Simulation summary

| Compound | Space group | Method | Remark | Result | experimental value |
|---|---|---|---|---|---|
| In2AsP | P-4m2 | r2SCAN meta-GGA | - | calculated density 5.14 g/cm3; energy above the convex hull of competing phases 6 meV atom⁻¹; E_coh 3.14 eV per atom | - |
| amorphous Sb0.37Se0.63 | - | r²SCAN+rVV10 | a learned potential made the glass | mass density (ρ) 5.187 g/cm3; mean nearest-neighbour bond distance 2.645 angstrom; formation energy per atom (E_form) -0.161 eV per atom | - |
| ZnAlON | Pmn2_1 | r2SCAN meta-GGA | - | calculated density 4.62 g/cm3; energy above the convex hull of competing phases -6 meV atom⁻¹; E_coh 4.86 eV per atom | - |
| spinel CdIn2O4 | - | r2SCAN meta-GGA | - | calculated density 6.93 g/cm3; energy above the convex hull of competing phases -17 meV atom⁻¹; E_coh 4.16 eV per atom | density 6.92 g/cm³ (spinel, powder) |
| Mg11V6O26 | P-1 | r²SCAN+U | - | calculated density 3.26 g/cm3; energy above the convex hull of competing phases 34 meV atom⁻¹ | - |
| K6NaMg7H8F13 | P4mm | r2SCAN meta-GGA | - | calculated density 2.61 g/cm3; energy above the convex hull of competing phases 6 meV atom⁻¹; E_coh 3.72 eV per atom | - |
| AuSn5Ge | Cm | r2SCAN meta-GGA | - | calculated density 7.62 g/cm3; energy above the convex hull of competing phases 213 meV atom⁻¹; E_coh 3.20 eV per atom; density of states at the Fermi level 0.42 per eV per atom | - |
| Bi2AsSe2 | C2/m | r²SCAN+D4 | - | calculated density 7.72 g/cm3; energy above the convex hull of competing phases 18 meV atom⁻¹ | - |